* GdOBr (space group P4/nmm): r2SCAN+rVV10 mean field temperature 11 K, Curie Weiss temperature -25 K, magnon bandwidth 0.80 meV, fastest magnon speed 0.16 km/s
* AuCrS2O8 (space group C2/m): r2SCAN+U mean field temperature 19 K, Curie Weiss temperature -14 K
* Fr2CoMnS4 (space group Fddd): r²SCAN mean field temperature 2300 K, Curie Weiss temperature -2820 K, magnon bandwidth 325 meV
* C6H8MnO4 (space group C2/c): r2SCAN+rVV10 mean field temperature 173 K, Curie Weiss temperature -223 K, magnon bandwidth 15 meV, fastest magnon speed 5.3 km/s
* Y3ScSb2 (space group Immm): r²SCAN mean field temperature 580 K